MS2 run on C15 CaAl2 [Fd-3m] finished: conventional cell volume (24 atoms) = 506.2 Å³, volume per atom = 21.09 Å³